Simulation summary

Crystal	Symmetry	Functional	Result
Cd2SbI	I-42d	r2SCAN+rVV10	cell volume V 593.6 Å³; number of formula units Z 4
Ge2SeS	P2_1/m	r2SCAN+D4	cell volume 362.4 Å³; number of formula units Z 4
RuIr3	Imm2	HSEsol+SOC	unit-cell volume (8 atoms) 108.7 Å³
tantalum diarsenide	C2/m	SOGGA	conventional cell volume 209.7 Å³; number of formula units Z 4; volume per atom 17.47 Å³
K4Li3Be3(BF4)F12	Cc	r2SCAN+rVV10	unit cell volume (108 atoms) 1592 Å³
HgCaO2	R-3m	r²SCAN	unit cell volume (hexagonal axes) 207.5 Å³; number of atoms in the cell 12
SnGe	P6_3mc	GGA-PBEsol	cell volume 113.7 Å³; number of formula units Z 2; volume per atom 28.44 Å³
ordered Cs0.5Rb0.5HI2	I422	GGA-PBEsol	volume of the conventional unit cell 620.4 Å³; number of atoms in the cell 16
La6NiAs2	P-62m	r2SCAN+rVV10	cell volume (Z = 1) 247.5 Å³; volume per atom 27.50 Å³
Al3PAsSb	P3m1	r²SCAN	unit-cell volume (6 atoms) 144.7 Å³
lead(II) titanate	R3m	GGA-PBE	cell volume (hexagonal axes) 193.9 Å³; number of atoms in the cell 15
TlYB2O6	R-3	GGA-PBEsol	unit cell volume (hexagonal axes, 30 atoms) 349.4 Å³
rock-salt ZrN	Fm-3m	GGA-PBE	unit cell volume 96.29 Å³; number of atoms in the cell 8; volume per atom 12.04 Å³
Zn6Te5O	P31m	r²SCAN	unit cell volume (12 atoms) 299.7 Å³; volume per atom 24.97 Å³
RuTiTe	F-43m	r²SCAN	unit-cell volume (12 atoms) 227.6 Å³
VInNdN3	P4/nmm	r²SCAN	unit cell volume (Z = 2) 170.5 Å³; volume per atom 14.21 Å³
carborundum	P-6m2	r2SCAN+rVV10	cell volume 56.05 Å³; number of atoms in the cell 4
rock-salt columbium carbide	-	BEEF-vdW	unit cell volume 90.22 Å³; number of atoms in the cell 8; volume per atom 11.28 Å³
VScCl4	P2/c	r2SCAN+U+rVV10	unit-cell volume 269.3 Å³; number of atoms in the cell 12; volume per atom 22.44 Å³
Hg2TlCsSb2	P-3m1	vdW-DF2	conventional cell volume (Z = 1) 249.4 Å³
BaPdCuGa	R3m	HSE	unit-cell volume (hexagonal axes) 285.2 Å³; number of formula units Z 3
Al2LiNaO4	C222_1	GGA-PBE	volume of the unit cell 381.0 Å³; number of formula units Z 4; volume per atom 11.91 Å³
Cu2AuPSe4	I-42m	HSE	cell volume 349.6 Å³; number of formula units Z 2; volume per atom 21.85 Å³
MoNbTiSb2Te5	Cm	r2SCAN+rVV10	volume of the conventional unit cell 932.4 Å³; number of atoms in the cell 40; volume per atom 23.31 Å³
AuTh	Cmcm	r²SCAN	conventional cell volume 208.5 Å³; number of formula units Z 4; volume per atom 26.06 Å³
C12H10N2O	Pc	r2SCAN+rVV10	volume of the conventional unit cell 459.5 Å³; number of formula units Z 2
CdCuAl4O8	F-43m	GGA-PBE	unit cell volume (Z = 4) 579.4 Å³; volume per atom 10.35 Å³
cubic perovskite strontium tin oxide	-	GGA-PBEsol	unit-cell volume 67.12 Å³; number of formula units Z 1
AlN	F-43m	r2SCAN+D3(BJ)	cell volume V (Z = 4) 83.12 Å³
InAlPt3Pd3	C2/m	SCAN+rVV10	cell volume V (16 atoms) 238.5 Å³
TaHf2	P3m1	DFT-LDA	unit cell volume (12 atoms) 231.2 Å³
Ag2TlNaCl4	Pmmm	r²SCAN	unit-cell volume (8 atoms) 194.2 Å³; volume per atom 24.28 Å³